formula; symmetry; theory; result; experiment
monoclinic Sr₂CoUO₆; P2₁/c, #14; r2SCAN+U and HSE06; "electronic contribution to the dielectric constant 4.16; ε_ion 9.92; n 2.04; n_max − n_min 0.013; reflectivity below the band gap 0.117; electronic dipole polarizability 16.9 Å³ per formula unit"; -
trigonal CsK₂Yb(PO₄)₂; P3̄m1, #164; HSE06; "electronic contribution to the dielectric constant 2.64; n 1.63; n_max − n_min 0.020; reflectivity below the band gap 0.057; electronic dipole polarizability 18.4 Å³ per formula unit"; -
monoclinic Sr₂Nb₂O₇; C2/m, #12; r²SCAN; "electronic contribution to the dielectric constant 3.22; ε_ion 9.82; n 1.79; n_max − n_min 0.089; reflectivity below the band gap 0.081; electronic dipole polarizability 19.9 Å³ per formula unit"; Sr2Nb2O7 (Cmc21): refractive index 2.17 (at 589 nm, greatest principal value)
monoclinic Ca₂NbVO₆; P2₁/c, #14; HSE06; "electronic contribution to the dielectric constant 4.79; n 2.19; n_max − n_min 0.032; reflectivity below the band gap 0.139; electronic dipole polarizability 15.5 Å³ per formula unit"; -